First-principles data

rhombohedral As6O24SrZr4 (space group R-3), point defect Li_Sr by r2SCAN with HSE06 band edges → (0/-) level relative to the valence band maximum 1.53 eV, (0/-) level's depth below the conduction band minimum 4.87 eV
LiAlAs2O7 (space group C2) by DFT (r2SCAN) → 44 component of the elastic stiffness tensor in Voigt notation 46.8 GPa, 55 component of the elastic stiffness tensor in Voigt notation 75.3 GPa, 66 component of the elastic stiffness tensor in Voigt notation 46.7 GPa, 15 component of the elastic stiffness tensor in Voigt notation -8.9 GPa, 25 component of the elastic stiffness tensor in Voigt notation 2.6 GPa, 35 component of the elastic stiffness tensor in Voigt notation 8.4 GPa
tetragonal As4Ir3La2Ru (space group P-4m2) by DFT (r2SCAN) → unscreened Drude plasma frequency ħω_p 3.25 eV, smallest eigenvalue of the unscreened plasma frequency tensor 2.19 eV, lowest plasmon excitation energy 17.77 eV, fraction of incident sunlight absorbed by an opaque specimen 50 %, luminous transmittance T_lum for a 10 nm thin film 28 %, spectral extent of optical hyperbolicity 0.00 eV
orthorhombic N2PrTi (space group Pmmn) by DFT (r2SCAN) → bulk elastic modulus 177 GPa
non-crystalline O0.7143Nb0.2857, point defect Ge_Nb by hybrid DFT (HSE06) (remark: this method failed its lab check; a learned potential made the glass) → standard deviation of the (0/-1) charge transition level above the VBM across sites 0.24 eV, standard deviation of the (-1/-3) charge transition level above the VBM across sites 0.23 eV
triclinic C32H22Cd2N6O14 (space group P-1) by r2SCAN+rVV10 → electron DOS mass mde 15 m₀, Nc at room temperature 1.5e+21 cm^-3, energy separation to the next conduction band 0.10 eV, hole effective mass mh* 15 m₀, in-plane hole effective mass 9.9 m₀, DOS effective mass m*_DOS (holes) 15 m₀
Sm2Pt2O7 (space group Fd-3m) by DFT (r2SCAN) → phonon thermal conductivity κph in the direction where it is highest, from the Boltzmann equation with r2SCAN at room temperature 16.30 W m-1 K-1
monoclinic CsI6NbRb (space group C2) by hybrid DFT (HSE06) → calculated smallest direct band-gap energy Eg,dir 1.30 eV
monoclinic O5PdTe2 (space group C2/c) by r2SCAN+rVV10 → shear modulus of elasticity 29.1 GPa, Young's modulus 72.1 GPa, Poisson coefficient 0.24, density ρ 6.30 g/cm³, bulk modulus −V(∂P/∂V) 44.4 GPa, universal anisotropic index 0.67
monoclinic Cd2MgSSeTe (space group Cm) by PET-OMat-S+D3(BJ) (machine-learned potential) → Hill shear modulus 13.59 GPa, Young's modulus (Voigt–Reuss–Hill average) 37.24 GPa, ν_VRH 0.371, vL (polycrystal) 3.733 km s⁻¹, transverse elastic wave velocity in the polycrystal 1.692 km s⁻¹, ΘD (elastic) 186.1 K
tetragonal HgMgSe2 (space group I-42d), (110) facet, film 10.6 angstroms in thickness by hybrid DFT (HSE06) → γ_surf 0.3 J m⁻²
tetragonal AuCeO (space group P4/nmm) by DFT (r2SCAN) → saturation magnetic polarisation Js 0.18 T, Fermi-level spin polarization 83 %